Simulation summary

| crystal | symmetry | functional | unit cell volume (24 atoms) [Å³] |
|---|---|---|---|
| TiVSi$_4$ | F222, #22 | r2SCAN | 317.2 |